[r2SCAN meta-GGA] Mo2W4C3 (#8): cell volume V = 224.2 Å³, number of atoms in the cell = 18
[r2SCAN+U+rVV10] TiO7N2 (#44): volume of the conventional unit cell = 288.8 Å³, number of formula units Z = 2
[DFT (PBEsol)] MnCd2O3 (#186) (remark: not the ground state): unit cell volume = 178.6 Å³, number of atoms in the cell = 12, volume per atom = 14.88 Å³
[DFT (PBEsol)] pyrite-type CdSe2: volume of the conventional unit cell (12 atoms) = 289.1 Å³